crystal; space group; functional; result
YbBa2SbO6; Fm-3m, #225; r²SCAN; "cell volume V 588.4 Å³; number of atoms in the cell 40"
θ-alumina; -; MACE-MPA-0 (machine-learned potential); "cell volume 193.1 Å³; number of formula units Z 4"
CdZnHf10; I4/mmm, #139; HSEsol; "conventional cell volume 511.5 Å³; number of formula units Z 2"
diamond cubic Si; Fd-3m; LDA; "cell volume V 156.6 Å³; number of atoms in the cell 8; volume per atom 19.57 Å³"
VNbTi2O8; Immm, #71; PBE; "volume of the unit cell 261.9 Å³; number of atoms in the cell 24"
LaTi2TaO8; I-4m2; PBE; "unit cell volume 322.4 Å³; number of atoms in the cell 24"
Ga4Te2SeS; P3m1, #156; PET-OMAD-S+D3(BJ) (machine-learned potential); "unit cell volume 198.0 Å³; number of atoms in the cell 8"
Ta2W2Ti; I4mm; PBEsol; "cell volume V 164.4 Å³; number of formula units Z 2"
La4NaK3O8; R-3m, #166; r²SCAN; "cell volume (hexagonal axes) 860.6 Å³; number of formula units Z 3"
SrSi6; Cmcm, #63; r²SCAN; "unit-cell volume 539.0 Å³; number of atoms in the cell 28; volume per atom 19.25 Å³"
LaLiTe2; R-3m, #166; MACE-MPA-0 (machine-learned potential); "unit cell volume (hexagonal axes) 382.4 Å³; number of formula units Z 3; volume per atom 31.86 Å³"
Mg2Cd2ZnHg3Te8; Cm; PBE; "volume of the conventional unit cell 1123 Å³; number of formula units Z 2"
GaCu8SiGe; Imm2, #44; r²SCAN; volume of the conventional unit cell (22 atoms) 276.8 Å³
TiVMo2O6; R3; r²SCAN+U+rVV10; "unit cell volume (hexagonal axes) 335.7 Å³; number of formula units Z 3"
BiY4P3S4; I-42m, #121; SG4; "conventional cell volume 477.7 Å³; number of atoms in the cell 24"
Pb5Sn3O12; P1, #1; MACE-MPA-0 (machine-learned potential); unit-cell volume (20 atoms) 311.5 Å³